MgCdS2 (R-3m) was studied in GGA-PBE, where its volume of the unit cell (hexagonal axes) equals 232.4 Å³ and its number of formula units Z equals 3.